Computed values

Q: What does DFT (r2SCAN) give for Ti$_{5}$Pd$_{6}$Sn (Immm)?
A: The DOS at the Fermi level is 0.72 per eV per atom.

Q: What does r²SCAN+rVV10 give for BiMnSe2Br (Pnma) (remark: without LO-TO splitting)?
A: The highest phonon wavenumber at q = 0 (without LO–TO splitting) is 212 cm^-1.

Task: estimate the r²SCAN+rVV10 result for NaCrSnSe$_{4}$ (Pm).
Answer: occupied Se 4p band center relative to the valence band maximum -2.25 eV

Q: What does r²SCAN+U give for Mn$_{3}$TiO$_{8}$ (P6$_{3}$mc) (for T = 600 K)?
A: The a-axis phonon thermal conductivity κ$_{ph}$ is 11 W/(m·K), the lattice thermal conductivity κ$_{l}$ in the b direction is 11 W/(m·K) and the κ$_{lat}$ (c axis) is 6.7 W/(m·K).